Sn₃STe₂ (space group I4/mmm) by DFT-r2SCAN -> unit cell volume 358.2 Å³, number of atoms in the cell 12, volume per atom 29.85 Å³
CaIn₂Te₂S₂ (space group C2) by DFT-r2SCAN -> unit cell volume (14 atoms) 435.1 Å³, volume per atom 31.08 Å³
ZrTe₂ (space group P6₃mc) by r2SCAN+D3(BJ) -> unit cell volume 189.0 Å³, number of atoms in the cell 6
B1 CdO by DFT-PBE -> unit cell volume 108.1 Å³, number of atoms in the cell 8